DFT results

Cs3Sr2F7 (I4/mmm, #139) was studied in r2SCAN+rVV10, where its volume of the conventional unit cell (Z = 2) equals 538.8 Å³ and its volume per atom equals 22.45 Å³.
Ca7PbO4Po4 (I-42m, #121) was studied in r2SCAN, where its volume of the conventional unit cell equals 788.6 Å³ and its number of formula units Z equals 2.
Within r2SCAN+rVV10, Sr4Pt3Bi8 (P-4m2) is found to have a volume of the conventional unit cell of 447.1 Å³, a number of formula units Z of 1 and a volume per atom of 29.81 Å³.
Within r2SCAN+rVV10, Cd4SeSTe2 (P4/mmm) is found to have a volume of the conventional unit cell of 196.7 Å³ and a number of atoms in the cell of 8.
Within MACE-MPA-0 (machine-learned potential), MgLa2SiO6 (I4/m, #87) is found to have a volume of the conventional unit cell (20 atoms) of 225.8 Å³.
RbLiHgSe2 (I-4m2, #119) was studied in PBEsol, where its volume of the conventional unit cell (10 atoms) equals 261.9 Å³.
Zn3S2Se (I-4m2, #119) was studied in PBEsol+D3, where its volume of the conventional unit cell equals 234.6 Å³ and its number of atoms in the cell equals 12.
Within r2SCAN, Na2Pb2(CO3)3 (Amm2, #38) is found to have a volume of the conventional unit cell (Z = 2) of 450.6 Å³.
Within r2SCAN, La3Cu3Au (Imm2) is found to have a volume of the conventional unit cell (14 atoms) of 338.7 Å³.
Y3Co6Al2 (Im-3m, #229) was studied in r2SCAN, where its volume of the conventional unit cell (44 atoms) equals 707.5 Å³.
TiNbO4 (I-4m2, #119) was studied in PET-OMat-S (machine-learned potential), where its volume of the conventional unit cell (12 atoms) equals 154.4 Å³.
KGaSe2 (C2/c) was studied in PET-OMat-S (machine-learned potential), where its volume of the conventional unit cell (16 atoms) equals 507.5 Å³ and its volume per atom equals 31.72 Å³.
Within PBE, Na3LiSb2Nb2O12 (R3, #146) is found to have a volume of the conventional unit cell (hexagonal axes) of 707.6 Å³ and a number of formula units Z of 3.
Y5AlP6 (P-6m2) was studied in PET-MAD-S 1.6+D3(BJ) (machine-learned potential), where its volume of the conventional unit cell (Z = 1) equals 318.5 Å³.
Ta2NbN3 (Cm) was studied in SevenNet-0 (machine-learned potential), where its volume of the conventional unit cell equals 132.0 Å³ and its number of formula units Z equals 2.
Sr4O3 (Pmmm, #47) was studied in r2SCAN, where its volume of the conventional unit cell equals 1687 Å³ and its number of formula units Z equals 11.
Within PBEsol, CoPd2GeSb7 (P1) is found to have a volume of the conventional unit cell (Z = 1) of 244.8 Å³.
Within rev-vdW-DF2, MgNi2Zn3 (P6/mmm, #191) is found to have a volume of the conventional unit cell of 86.19 Å³ and a number of formula units Z of 1.
Within HSE06+D3(BJ), Pt2Se3Te (P3m1, #156) is found to have a volume of the conventional unit cell of 119.6 Å³ and a number of formula units Z of 1.
Within Stillinger-Weber (force field), Cd3Se2Te (I-4m2, #119) is found to have a volume of the conventional unit cell of 356.2 Å³ and a number of formula units Z of 2.
wurtzite mercury(II) telluride (P6_3mc, #186) was studied in PBEsol (remark: doubtful), where its volume of the conventional unit cell equals 138.2 Å³ and its number of formula units Z equals 2.
Na8Pd3As (R3m) was studied in r2SCAN, where its volume of the conventional unit cell (hexagonal axes) equals 961.6 Å³ and its number of formula units Z equals 3.
TiTaGe2Si2 (C2, #5) was studied in PBEsol, where its volume of the conventional unit cell (12 atoms) equals 178.7 Å³ and its volume per atom equals 14.89 Å³.
Within r2SCAN, Pb3Bi (Pm-3m) is found to have a volume of the conventional unit cell (Z = 1) of 126.8 Å³.